{"compound": "Pd3In", "space_group": "Pm-3m, no. 221", "method": "rSCAN", "cell volume V (4 atoms) [Å³]": 64.11}
{"compound": "K4FeO3", "space_group": "C2/m, no. 12", "method": "PBE+U", "cell volume V (32 atoms) [Å³]": 719.7, "volume per atom [Å³]": 22.49}
{"compound": "Sr2NbSnO6", "space_group": "I4/m, no. 87", "method": "SOGGA", "cell volume V [Å³]": 271.6, "number of atoms in the cell": 20}
{"compound": "platinum cobaltate delafossite", "method": "r2SCAN+rVV10", "cell volume V (hexagonal axes) [Å³]": 121.7, "number of formula units Z": 3}
{"compound": "Zr2CN", "space_group": "P4/mmm, no. 123", "method": "r2SCAN+rVV10", "cell volume V [Å³]": 50.00, "number of formula units Z": 1}
{"compound": "Ni5PdIn9", "space_group": "P31m, no. 157", "method": "r2SCAN+rVV10", "cell volume V [Å³]": 266.6, "number of formula units Z": 1}
{"compound": "Hf3S2Se2Te2", "space_group": "C2/m, no. 12", "method": "rev-vdW-DF2", "cell volume V (18 atoms) [Å³]": 483.5}
{"compound": "IrSF", "space_group": "Pbcn, no. 60", "method": "r2SCAN+rVV10", "cell volume V [Å³]": 342.7, "number of formula units Z": 8}
{"compound": "SrCaMgIn7", "space_group": "P-4m2, no. 115", "method": "PET-OMat-S (machine-learned potential)", "cell volume V (Z = 2) [Å³]": 579.5, "volume per atom [Å³]": 28.97}
{"compound": "HfTa2MoW2C6", "space_group": "Pm, no. 6", "method": "PET-OMat-S (machine-learned potential)", "cell volume V [Å³]": 132.5, "number of formula units Z": 1, "volume per atom [Å³]": 11.04}
{"compound": "NiCoO2", "space_group": "R-3m", "method": "MS-PBEl", "cell volume V (hexagonal axes) [Å³]": 115.5, "number of formula units Z": 3}
{"compound": "YbBi2O4Cl", "space_group": "P4/mmm, no. 123", "method": "DFT-PBE", "cell volume V [Å³]": 138.0, "number of formula units Z": 1}
{"compound": "CsCl-type cesium auride", "space_group": "Pm-3m, no. 221", "method": "DFT-r2SCAN", "cell volume V (Z = 1) [Å³]": 78.08}
{"compound": "Zr4Ta2C5", "space_group": "C2/m, no. 12", "method": "DFT-PBEsol", "cell volume V [Å³]": 289.1, "number of formula units Z": 2, "volume per atom [Å³]": 13.14}
{"compound": "GaTiN2", "space_group": "P2/m, no. 10", "method": "DFT-r2SCAN", "cell volume V [Å³]": 106.6, "number of atoms in the cell": 8}
{"compound": "TiPd3", "space_group": "I4/mmm, no. 139", "method": "DFT-PBEsol", "cell volume V [Å³]": 116.2, "number of formula units Z": 2}
{"compound": "silver gallium telluride", "space_group": "I-42d, no. 122", "method": "DFT-r2SCAN", "cell volume V (16 atoms) [Å³]": 491.0}
{"compound": "In2NbO3", "space_group": "P2, no. 3", "method": "DFT-r2SCAN", "cell volume V [Å³]": 985.8, "number of atoms in the cell": 60}
{"compound": "TaIr7", "space_group": "P4/mmm", "method": "DFT-r2SCAN", "cell volume V (Z = 2) [Å³]": 232.5}
{"compound": "YMn2Ir4Si2", "space_group": "I4/mmm, no. 139", "method": "DFT-r2SCAN", "cell volume V (18 atoms) [Å³]": 277.0}
{"compound": "SrMg2Br6", "space_group": "C2/m, no. 12", "method": "HSE06+D3", "cell volume V (Z = 2) [Å³]": 515.5}
{"compound": "Ba8Bi5At", "space_group": "I-4", "method": "r2SCAN+rVV10", "cell volume V (28 atoms) [Å³]": 1205, "volume per atom [Å³]": 43.02}
{"compound": "Ge2SO3", "space_group": "P21", "method": "DFT-r2SCAN", "cell volume V [Å³]": 207.4, "number of formula units Z": 2}
{"compound": "NaZnInCl4", "space_group": "P21/m, no. 11", "method": "r2SCAN+rVV10", "cell volume V (14 atoms) [Å³]": 360.8}